{"compound": "Ta2RhAu", "space_group": "#129", "method": "r2SCAN", "total spin moment [μB per formula unit]": 0.00}
{"compound": "Mg3Cu2", "space_group": "P4/mbm", "method": "r2SCAN", "total spin moment [μB per formula unit]": 0.00}
{"compound": "ZrSiSe4", "space_group": "#36", "method": "r2SCAN+rVV10", "total spin moment [μB per formula unit]": 0.00}
{"compound": "thulium oxysulfide (Tm2O2S)", "space_group": "#164", "method": "r2SCAN", "remark": "other calculations of this phase find no net moment", "total spin moment [μB per formula unit]": 4.0}
{"compound": "yttrium oxyselenide (Y2O2Se)", "space_group": "#164", "method": "r2SCAN", "total spin moment [μB per formula unit]": 0.00}
{"compound": "BiVF6", "space_group": "#148", "method": "PBEsol", "remark": "another spin order may be lower", "total spin moment [μB per formula unit]": 2.0}
{"compound": "Nb2Mn3Mo", "space_group": "#166", "method": "r2SCAN+rVV10", "remark": "doubtful; another spin order may be lower", "total spin moment [μB per formula unit]": 5.03}
{"compound": "anti-ThCr2Si2-type Ce2BiO2", "space_group": "I4/mmm", "method": "r2SCAN", "total spin moment [μB per formula unit]": 1.70}
{"compound": "Zn3MnO4", "space_group": "#47", "method": "PBEsol", "total spin moment [μB per formula unit]": 0.00}
{"compound": "LiTl2As", "space_group": "#160", "method": "r2SCAN", "total spin moment [μB per formula unit]": 0.00}
{"compound": "Co5Al2Te3", "space_group": "#164", "method": "r2SCAN+rVV10", "remark": "the magnetic order is undecided", "total spin moment [μB per formula unit]": 2.74}
{"compound": "SrPd2Zn4", "space_group": "#136", "method": "r2SCAN", "total spin moment [μB per formula unit]": 0.00}
{"compound": "BiInSeS2", "space_group": "P21/m", "method": "vdW-DF-cx", "total spin moment [μB per formula unit]": 0.00}
{"compound": "FeCu47Sn16", "space_group": "Cm", "method": "r2SCAN", "remark": "the magnetic order is undecided", "total spin moment [μB per formula unit]": 0.00}
{"compound": "Mg3Zn3N4", "space_group": "Pmc21", "method": "HSE06", "total spin moment [μB per formula unit]": 0.00}
{"compound": "V5C4P", "space_group": "#187", "method": "PBE", "total spin moment [μB per formula unit]": 0.00}
{"compound": "Cr3Co", "space_group": "#63", "method": "r2SCAN", "remark": "doubtful; another spin order may be lower", "total spin moment [μB per formula unit]": 3.07}
{"compound": "IrZnSn", "space_group": "#216", "method": "r2SCAN", "total spin moment [μB per formula unit]": 0.00}
{"compound": "TlC2O2", "space_group": "P-1", "method": "r2SCAN+rVV10", "total spin moment [μB per formula unit]": 0.00}
{"compound": "Y6ZnGe2S14", "space_group": "P3", "method": "HSE06", "total spin moment [μB per formula unit]": 0.00}
{"compound": "Sr2YTaO6", "space_group": "P21/c", "method": "PBE", "total spin moment [μB per formula unit]": 0.00}
{"compound": "TlAgF4", "space_group": "R-3m", "method": "r2SCAN", "total spin moment [μB per formula unit]": 0.00}
{"compound": "CeU2O6", "space_group": "#15", "method": "r2SCAN+U", "total spin moment [μB per formula unit]": 4.00}
{"compound": "FeIrO5", "space_group": "#2", "method": "r2SCAN+U", "total spin moment [μB per formula unit]": 3.60}